Computed values

| Formula | Space group | Method | Result |
|---|---|---|---|
| monoclinic TiHfO4 | P2_1/m, No. 11 | MACE-MPA-0 (machine-learned potential) | cell volume 132.7 Å³; number of atoms in the cell 12 |
| rhombohedral InCdPS | R3m, No. 160 | SCAN | cell volume (hexagonal axes) 303.3 Å³; number of atoms in the cell 12 |
| orthorhombic RhYB4 | Pbam, No. 55 | r2SCAN | cell volume (Z = 4) 244.6 Å³ |
| rhombohedral Ag2LiPCl6 | R3, No. 146 | WC | cell volume (hexagonal axes, Z = 3) 887.8 Å³ |